Calculated properties

Mn3ICl7 (Cm, No. 8) | r²SCAN+U+rVV10 | magnetic moment at the I site: -0.19 Bohr magnetons
Ru2CoHf3 (P4/mmm, No. 123) | DFT-r2SCAN | magnetic moment at the Co site: 1.48 Bohr magnetons | magnetic moment at the Ru site: 0.06 Bohr magnetons
MnMgBaF7 (P21/c, No. 14) | r²SCAN+U | magnetic moment at the Mn site: 3.24 Bohr magnetons
Ca6In2O (Fm-3m) | DFT-r2SCAN | magnetic moment at the Ca site: 0.04 Bohr magnetons | magnetic moment at the In site: 0.16 Bohr magnetons
Ce2CmO6 (P-3m1, No. 164) | DFT-r2SCAN | Cm magnetic moment: 5.87 Bohr magnetons
NpMn2Na3S6 (C2/m, No. 12) | DFT-r2SCAN | magnetic moment at the Mn site: 4.13 Bohr magnetons | magnetic moment at the Np site: 2.97 Bohr magnetons
VMg6O8 (Fm-3m, No. 225) | r²SCAN+U | magnetic moment at the V site: 0.80 Bohr magnetons
NiCr2TiO6 (R3) | r²SCAN+U | magnetic moment at the Ni site: -1.65 Bohr magnetons